DFT results

Compound	Symmetry	Functional	Result
Ba3Y2O5Cl2	I4/mmm	r2SCAN	hole mass (in the ab plane) 1.1 m_e
Sr2CuH6	I4/mmm	r2SCAN	permittivity at 633 nm (ε1) 1.1; permittivity at 633 nm (ε2) 0.51